intermetallic Ca₃Mg₇Zn₄ (C2/m) / r2SCAN / hyperbolic bandwidth 0.00 eV / ⟨ε2^inter⟩ (800–2500 nm) 47
intermetallic Mg₈Ru (I4/mmm) / r2SCAN / hyperbolic bandwidth 0.00 eV / ⟨ε2^inter⟩ (800–2500 nm) 48
intermetallic Y₂Au₂In (P4/mbm) / r2SCAN / hyperbolic bandwidth 0.00 eV / ⟨ε2^inter⟩ (800–2500 nm) 37
intermetallic BaMgPt (Pnma) / r2SCAN / hyperbolic bandwidth 0.00 eV / ⟨ε2^inter⟩ (800–2500 nm) 35
intermetallic CaPdBi₃ (Amm2) / r2SCAN+rVV10 / hyperbolic bandwidth 0.00 eV / ⟨ε2^inter⟩ (800–2500 nm) 52
LaPtCu2Ga2 (Cmmm) / r2SCAN / hyperbolic bandwidth 0.00 eV / ⟨ε2^inter⟩ (800–2500 nm) 31
zinc aluminum boride (ZnAlB) (P3̄m1) / r2SCAN / hyperbolic bandwidth 0.00 eV / ⟨ε2^inter⟩ (800–2500 nm) 54
intermetallic Ti₅Mo₃ (Pmm2) / r2SCAN / hyperbolic bandwidth 0.00 eV / ⟨ε2^inter⟩ (800–2500 nm) 50
intermetallic NiPtGa₂ (C2/m) / r2SCAN / hyperbolic bandwidth 0.00 eV / ⟨ε2^inter⟩ (800–2500 nm) 32
intermetallic Co₈Al (I4/mmm) / r2SCAN / hyperbolic bandwidth 0.00 eV / ⟨ε2^inter⟩ (800–2500 nm) 47
CaAg2Zn2 (I4/mmm) / r2SCAN / hyperbolic bandwidth 0.00 eV / ⟨ε2^inter⟩ (800–2500 nm) 38
intermetallic Ba₂PdPt₄Sn₃ (P4̄m2) / r2SCAN / hyperbolic bandwidth 0.00 eV / ⟨ε2^inter⟩ (800–2500 nm) 30
intermetallic SrMg₃Ag (P2₁/m) / r2SCAN / hyperbolic bandwidth 0.00 eV / ⟨ε2^inter⟩ (800–2500 nm) 43
Sr3Zn4Al2 (C2/m) / r2SCAN / hyperbolic bandwidth 0.00 eV / ⟨ε2^inter⟩ (800–2500 nm) 35
Ti4SiN3 (P63/mmc) / r2SCAN / hyperbolic bandwidth 0.00 eV / ⟨ε2^inter⟩ (800–2500 nm) 43
intermetallic Ca₆Au₅Zn (Immm) / r2SCAN / hyperbolic bandwidth 0.00 eV / ⟨ε2^inter⟩ (800–2500 nm) 7.4
intermetallic Sr₂NiIrAl₄ (Amm2) / r2SCAN / hyperbolic bandwidth 0.00 eV / ⟨ε2^inter⟩ (800–2500 nm) 34
intermetallic MgMnRu₂ (P4/mmm) / r2SCAN / hyperbolic bandwidth 0.00 eV / ⟨ε2^inter⟩ (800–2500 nm) 42
intermetallic BaMg₃Zn₂ (C2/m) / r2SCAN / hyperbolic bandwidth 0.00 eV / ⟨ε2^inter⟩ (800–2500 nm) 40
Ca6Pd5Sn (Immm) / r2SCAN / hyperbolic bandwidth 0.00 eV / ⟨ε2^inter⟩ (800–2500 nm) 43
SrPd4Sn4 (I4/m) / r2SCAN / hyperbolic bandwidth 0.00 eV / ⟨ε2^inter⟩ (800–2500 nm) 20
intermetallic Y₃Pd₃Ag₂ (P6₃/mcm) / r2SCAN / hyperbolic bandwidth 0.00 eV / ⟨ε2^inter⟩ (800–2500 nm) 45
Ca3MgAl (Cmcm) / r2SCAN / hyperbolic bandwidth 0.00 eV / ⟨ε2^inter⟩ (800–2500 nm) 33
intermetallic ScMgZr₂ (P4/mmm) / r2SCAN / hyperbolic bandwidth 0.00 eV / ⟨ε2^inter⟩ (800–2500 nm) 34